* Ac2Pd6Si (01-12) surface (space group P-3m1): DFT-r2SCAN surface energy 1.1 J/m2
* V6CoSi (201) surface (space group Pm-3), no spin: DFT-r2SCAN surface energy 2.9 J/m2
* Li2ZnTe2 (space group Fdd2), (010) surface: r²SCAN+rVV10 surface energy 0.4 J/m2
* Pt3In (0001) surface (space group P63/mmc), 6.9 Å film: DFT-HSE06 (remark: doubtful: it includes the strain energy of another functional's geometry) surface energy 1.4 J/m2
* NiAs-type barium oxide (10-10) surface, outermost layer Ba, subsurface 2 O: DFT-r2SCAN surface energy 0.7 J/m2
* Mg2GeO4 (space group Fd-3m), (100) surface: DFT-r2SCAN surface energy 1.7 J/m2
* MgInBi (110) surface (space group F-43m), 7.4 Å film: DFT-HSE06 (remark: doubtful: it includes the strain energy of another functional's geometry) surface energy 0.5 J/m2
* SrZnCr(PO4)2 (space group P-1), (01-1) surface, ending in 2 O over O and Cr: r²SCAN+U surface energy 0.5 J/m2
* Hf2AlC MAX phase (space group P63/mmc), (0001) surface: DFT-PBEsol surface energy 2.0 J/m2
* Sr(NO3)2 (strontium nitrate) (space group Pa-3), (110) surface plane: DFT-PBEsol surface energy 0.2 J/m2
* α-sodium metavanadate (001) surface, 11.1 Å film: r²SCAN+D3(BJ) surface energy 0.7 J/m2
* CaPdCd (001) surface (space group Pnma), 8.4 Å film: r²SCAN+D3(BJ)-ATM surface energy 1.1 J/m2
* Co2NiCu (11-20) surface (space group R3m), 4.9 Å film: DFT-HSE06 (remark: doubtful: it includes the strain energy of another functional's geometry) surface energy 1.6 J/m2
* VCrMnGe (110) surface (space group F-43m), 8.1 Å film: r²SCAN+rVV10 (remark: doubtful: it includes the strain energy of another functional's geometry) surface energy 2.0 J/m2
* NaBa3Sc2InAs2O5 (105) surface (space group I-4m2): DFT-r2SCAN (remark: may be polar) surface energy 0.8 J/m2
* LiSrN (100) surface (space group P42/mmc), outermost layer a half layer of Sr2N, subsurface Li2N: DFT-r2SCAN surface energy 0.9 J/m2
* NiInGaF6 (11-20) surface (space group P312), outermost layer F, subsurface F: r²SCAN+U surface energy 0.5 J/m2
* Zn3Al2 (0001) surface (space group R-3m): DFT-r2SCAN surface energy 0.8 J/m2
* L1₂-ordered Pt3Ag (311) surface, 3.6 Å film: EAM (force field) surface energy 2.4 J/m2
* CaMg2Bi2 (space group P-3m1), (10-11) surface: DFT-r2SCAN surface energy 0.4 J/m2
* MgAl2GeN4 (110) surface (space group I-42m): DFT-r2SCAN surface energy 2.2 J/m2
* Na2BiNbO6 (101) surface (space group P21/c): DFT-r2SCAN (remark: may be polar) surface energy 1.3 J/m2
* brownmillerite Ca2MnAlO5 (110) surface, outermost layer a half layer of Mn, subsurface CaO: DFT-r2SCAN surface energy 1.4 J/m2
* Be2GaPN4 (112) surface (space group I-42m): DFT-r2SCAN (remark: may be polar) surface energy 2.7 J/m2
* Hf3TiN2 (space group Amm2), (010) surface, ending in Hf over HfTiN2: DFT-r2SCAN surface energy 2.5 J/m2
* Ca2OBr2 (100) surface (space group Pnma): DFT-r2SCAN surface energy 0.2 J/m2
* CoPdP (100) surface (space group P4/nmm), 3.6 Å film: r²SCAN+rVV10 surface energy 2.0 J/m2
* HfTiSi (space group Pnma), (010) surface, 5.5 Å film: MACE-MPA-0 (machine-learned potential) surface energy 2.1 J/m2
* CsNO3 (cesium nitrate) (space group R3m), (11-20) surface plane: r²SCAN+rVV10 surface energy 0.3 J/m2
* Pt2AuCu (11-20) surface (space group R-3m), 12.4 Å film: r²SCAN+D3(BJ) surface energy 2.4 J/m2
* CoNiSi4 (201) surface (space group P4/mmm), no spin: DFT-r2SCAN surface energy 1.7 J/m2
* CaB4 (calcium tetraboride) (space group P4/mbm), (001) surface plane: DFT (LDA) surface energy 2.5 J/m2